crystal; symmetry; theory; result
zincblende MgTe; -; PET-MAD-S 1.6 (machine-learned potential); "volume of the conventional unit cell 269.8 Å³; number of formula units Z 4"
B2 TiPd; Pm-3m; DFT (PBE); volume of the conventional unit cell (2 atoms) 32.02 Å³
HgCd2Zn3Te6; P3m1, trigonal; hybrid DFT (HSE06); "volume of the conventional unit cell (Z = 1) 385.6 Å³; volume per atom 32.13 Å³"
V2ZrN; Cmmm; rMS-RPBEl; "volume of the conventional unit cell 107.7 Å³; number of atoms in the cell 8"